Task: estimate the r2SCAN + SOC result for hole carriers in Ag2GeO3 (P212121) (remark: The undoped crystal's own electrons and holes change the coefficient by 10 μV/K or more up to 10¹⁹ per cm³ at 600 K and up to 10²⁰ at 900 K, and the second set's often at heavier doping and lower temperature too. Those values, of which some even have their sign reversed, hang on the gap, and on giving electrons and holes the same relaxation time. r2SCAN usually makes a gap too narrow. HSE06 gives these bands a gap of 1.29 eV).
Answer: thermopower S with 1e+18 carriers/cm³ at 600 K -247 μV/K, thermopower S with 1e+19 carriers/cm³ at 600 K 286 μV/K, thermopower S with 1e+20 carriers/cm³ at 600 K 311 μV/K and thermopower S with 1e+21 carriers/cm³ at 600 K 139 μV/K